{"compound": "Sc-Co-Ru compound Sc3Co2Ru", "space_group": "P4/mmm", "method": "DFT-r2SCAN", "average QTAIM atomic volume of Sc [Å³]": 10.5, "average QTAIM atomic volume of Co [Å³]": 20.1, "average QTAIM atomic volume of Ru [Å³]": 23.0}
{"compound": "V5C4N", "space_group": "R-3m", "method": "DFT-r2SCAN", "ΔH_f [eV per atom]": -0.70}
{"compound": "ordered Mg0.5Cd0.5S", "space_group": "P-4m2", "system": "electron carriers", "method": "HSE06+SOC", "peak relaxation-time-normalized power factor at 300 K [×10¹⁰ W/(m K² s)]": 2.0, "peak relaxation-time-normalized power factor at 600 K [×10¹⁰ W/(m K² s)]": 5.4, "peak relaxation-time-normalized power factor at 900 K [×10¹⁰ W/(m K² s)]": 9.7}
{"compound": "olivine-type NaTbGeO4", "system": "T = 600 K", "method": "DFT-r2SCAN", "intragranular κ_lat along the a axis (grain size 100 nm) [W m⁻¹ K⁻¹]": 1.6, "lattice thermal conductivity along the b axis within a single 100 nm grain [W m⁻¹ K⁻¹]": 2.3, "intragranular κ_lat along the c axis (grain size 100 nm) [W m⁻¹ K⁻¹]": 1.7}
{"compound": "Lu-Rh-In compound LuRhIn", "space_group": "Pnma", "method": "DFT-r2SCAN", "Lu-site V_zz [×10²¹ V/m²]": 8.54, "electric field gradient asymmetry η at the lutetium nucleus": 0.02, "magnitude of the Lu quadrupole coupling constant [MHz]": 721, "maximum lutetium nuclear quadrupole resonance (NQR) frequency [MHz]": 154, "Rh-site V_zz [×10²¹ V/m²]": 8.22, "electric field gradient asymmetry η at the rhodium nucleus": 0.64}
{"compound": "AsP3O9", "space_group": "Cc", "method": "DFT-r2SCAN", "rigidity modulus [GPa]": 25.5, "Young's modulus E [GPa]": 61.3, "ν": 0.20, "calculated density [g/cc]": 3.12, "hydrostatic bulk modulus [GPa]": 27.4, "universal anisotropy index A^U": 2.0}
{"compound": "radium lead bromide (RaPb2Br6)", "space_group": "P-31m", "method": "r2SCAN+rVV10", "electron effective mass in the ab plane [m_e]": 0.44, "electron mass parallel to the c-axis [m_e]": 0.93}
{"compound": "Ag2MnAsSe4", "space_group": "I-4", "method": "r2SCAN+SOC", "anisotropy constant K [MJ/m³]": 0.13, "magnetocrystalline anisotropy energy [meV per magnetic atom]": 0.17, "μ₀H_K [T]": 1.5, "magnetic hardness parameter √(K/(μ₀M_s²))": 1.80, "upper bound on (BH)_max [kJ/m³]": 10, "spin part of the magnetisation [T]": 0.23}
{"compound": "non-crystalline Te0.42Sb0.33Se0.25", "method": "r2SCAN with HSE06's shift", "remark": "a learned potential made the glass; this method failed a lab check: Tauc gap, between like materials", "theoretical band gap energy by the Tauc method [eV]": 0.762}
{"compound": "cesium cobalt fluoride (Cs3Co2F9)", "space_group": "C2/c", "method": "DFT-HSE06", "largest atomic magnetic moment [Bohr magnetons]": 3.11, "net magnetization [T]": 0.00}
{"compound": "ordered Mg0.6Zn0.4Te", "space_group": "I-4m2", "system": "uniaxially strained by +1.5% along [001]", "method": "mBEEF", "theoretical VBM–CBM gap [eV]": 2.31}
{"compound": "rubidium actinium rhodium oxide (RbAcRhO3)", "space_group": "C2/m", "method": "DFT-r2SCAN", "closest Rh–O contact distance [Å]": 1.97, "closest Ac–O contact distance [Å]": 2.50, "closest Rb–O contact distance [Å]": 2.92}
{"compound": "MgZr(BO3)2", "space_group": "R-3", "system": "at 300 K", "method": "DFT-r2SCAN", "κ_L,a [W m⁻¹ K⁻¹]": 9.9, "b-axis lattice thermal conductivity [W m⁻¹ K⁻¹]": 9.9, "κ_ph ∥ c [W m⁻¹ K⁻¹]": 7.8}
{"compound": "calcium gallium oxide (Ca3Ga4O9)", "space_group": "Cmm2", "system": "one calcium and one gallium atom with their lattice sites swapped, charge: 0", "method": "DFT-r2SCAN", "total energy change on exchanging the positions of two nearby atoms [eV]": 2.20}
{"compound": "C17H14ClN3O4S", "space_group": "P-1", "method": "r2SCAN+rVV10", "energy above the hull (EAH) [meV atom⁻¹]": 327, "cohesive energy per atom [eV per atom]": 4.99, "calculated density [g/cc]": 1.57}
{"compound": "silver bismuth oxide (AgBiO2)", "space_group": "P2_1/m", "method": "r2SCAN+SOC", "intrinsic thermopower at 900 K with a scattering rate proportional to the density of states [uV/K]": -796}